Compound; Symmetry; Functional; Result
rhombohedral BiLiO3; R-3; SevenNet-l3i5 (machine-learned potential); unit cell volume (hexagonal axes, 30 atoms) 392.0 Å³
cubic Ta3N4; I-43d; DFT-r2SCAN; "unit cell volume (Z = 4) 275.2 Å³; volume per atom 9.830 Å³"
SrCu2Si2; I4/mmm; DFT-r2SCAN; unit cell volume (10 atoms) 172.4 Å³
alpha-Al2O3; R-3c; DFT-PBEsol; "unit cell volume (hexagonal axes) 256.9 Å³; number of atoms in the cell 30; volume per atom 8.564 Å³"
rhombohedral Be4NaP3; R-3m; DFT-PBE; "unit cell volume (hexagonal axes) 346.8 Å³; number of formula units Z 3"
cubic InPd3H; Pm-3m; DFT-r2SCAN; "unit cell volume 66.15 Å³; number of formula units Z 1"
TaCuGa2; P4/mmm; DFT-r2SCAN; "unit cell volume 58.32 Å³; number of formula units Z 1"
tetragonal SnCO4; I-4; MACE-MPA-0+D3(BJ) (machine-learned potential); "unit cell volume 153.8 Å³; number of formula units Z 2; volume per atom 12.82 Å³"
monoclinic NiPdPt2Si4; Pm; PET-OMat-S (machine-learned potential); unit cell volume (8 atoms) 116.0 Å³
monoclinic Ni2CoFeB4; Pm; SevenNet-l3i5 (machine-learned potential); "unit cell volume 64.09 Å³; number of formula units Z 1"
tetragonal MoTi4N5; I4/mmm; DFT-r2SCAN; "unit cell volume 193.0 Å³; number of formula units Z 2; volume per atom 9.650 Å³"
rhombohedral ZnIr2Os3Si4; R-3m; DFT-r2SCAN; unit cell volume (hexagonal axes, 30 atoms) 385.5 Å³
monoclinic ThCuCsSe3; P2_1/m; DFT-r2SCAN; unit cell volume (12 atoms) 389.8 Å³
monoclinic Li3K2Br5; C2/m; DFT-PBEsol; "unit cell volume 528.9 Å³; number of formula units Z 2; volume per atom 26.45 Å³"
tetragonal AgCuCa2Te2F2; P-4m2; DFT-r2SCAN; "unit cell volume 159.4 Å³; number of atoms in the cell 8"
Zr6CO2; P-31m; DFT-PBEsol; unit cell volume (9 atoms) 142.1 Å³